DFT results

Calculations on electron transport in Ga₄SiO₈ (C2/m) with r²SCAN + spin-orbit coupling yield a thermopower S with 1e+18 carriers/cm³ at 900 K of -492 μV/K, a thermopower S with 1e+19 carriers/cm³ at 900 K of -296 μV/K and a thermopower S with 1e+20 carriers/cm³ at 900 K of -124 μV/K.

Calculations on BaMnSO (P2₁/m) (+1% biaxial strain in the (010) plane) with HSE06 yield a mean atomic volume of 20.7 Å^3/atom.

Calculations on Ti3Nb3Ge4 (Amm2) with r²SCAN yield a bulk modulus B_0 of 165 GPa.

Calculations on Bi₁₄MoO₂₄ (P1) with r²SCAN yield a bismuth 6s occupation number per atom of 1.7, an occupied Bi 6s band centre relative to the VBM of -8.00 eV, a bismuth 6p occupation number per atom of 1.4, an occupied Bi 6p band centre relative to the VBM of -3.21 eV, a molybdenum 4d occupation number per atom of 3.5 and an occupied Mo 4d band centre relative to the VBM of -4.58 eV.

With r²SCAN, we obtain for LiSrAlF6 (P21/c) an average Li Bader charge of 0.92 e, an average Sr Bader charge of 1.76 e, an average Al Bader charge of 2.63 e and an average F Bader charge of -0.89 e.

Calculations on ScZrNi₂Sn₂ (R3m) with r²SCAN yield a Sc 3d partial density of states at the Fermi level per eV per Sc atom of 0.88, a Zr 4d partial density of states at the Fermi level per eV per Zr atom of 0.75, a Ni 3d partial density of states at the Fermi level per eV per Ni atom of 0.39, a Sn 5s partial density of states at the Fermi level per eV per Sn atom of 0.009 and a Sn 5p partial density of states at the Fermi level per eV per Sn atom of 0.44.

Calculations on interstitial H in Sc₂W₃O₁₂ (Pbcn) with HSE06 yield a transition level ε(1+/0) measured from the VBM of 4.49 eV, a transition level ε(1+/0) measured down from the CBM of 1.26 eV, a transition level ε(0/1-) measured from the VBM of 4.53 eV and a transition level ε(0/1-) measured down from the CBM of 1.21 eV.

With HSE06 + spin-orbit coupling, we obtain for electron transport in pyrochlore Bi₂Ti₂O₇ a thermopower S with 1e+18 carriers/cm³ at 600 K of -731 μV/K, a thermopower S with 1e+19 carriers/cm³ at 600 K of -533 μV/K, a thermopower S with 1e+20 carriers/cm³ at 600 K of -337 μV/K and a thermopower S with 1e+21 carriers/cm³ at 600 K of -154 μV/K.

With r²SCAN+U, we obtain for WP₂O₇ (Pa3̄) (remark: has imaginary modes; without LO-TO splitting) a highest phonon wavenumber at q = 0 (without LO–TO splitting) of 1308 1/cm.

With r²SCAN+rVV10, we obtain for tetragonal tin monoxide (001) on orthorhombic tantalum(V) nitride (110) a W_sep of 0.57 J/m², a shortest interatomic distance across the interface of 2.36 Å and an interfacial dipole energy of -0.15 eV.

With r²SCAN+rVV10 shifted to the HSE06 gap, we obtain for La₃AuSiSe₇ (P6₃) a calculated excess of the optical onset over the energy gap of 0.46 eV, a photon energy hν at the 10 per micron onset of direct absorption of 3.08 eV, a direct-transition absorption coefficient α(589 nm) of 0.00 per μm and an ideal PCE at 0.5 μm absorber thickness (direct transitions only) of 8.9 %.

Calculations on ScRh₂Ge (P4/mmm) with r²SCAN yield an average Sc Bader charge of 1.59 e, an average Rh Bader charge of -0.78 e and an average Ge Bader charge of -0.03 e.